Simulation summary

Within r2SCAN, the 197Au Mössbauer spectrum of Heusler ScAu2Al is found to have a quadrupole splitting (Au) of 0.00 mm/s.